Computed values

| Formula | Space group | Theory | Mixing energy relative to Ba2SrIn2As4 and Ba2SrIn2P4 in the C2/m structure [meV per atom] |
|---|---|---|---|
| Ba2SrIn2AsP3 | Cm | HSE06 hybrid DFT | 5.525 |